{"formula": "Mg2SnZn2O5", "sg": "R3m", "xc": "DFT-PBEsol", "formation energy per atom [eV per atom]": -1.78}